Simulation summary

According to MS1, cubic V6NiPt in Pm-3 has a density of electronic states g(E) within roughly 0.2 eV on either side of the Fermi level of 1.265 states/eV per atom.